- BiCl2F (Pnma, orthorhombic): r2SCAN+D4 cell volume V 358.9 Å³, number of formula units Z 4
- Sr2ScGaTe5 (Cmc21, orthorhombic): r2SCAN+rVV10 cell volume V 1145 Å³, number of formula units Z 4, volume per atom 31.81 Å³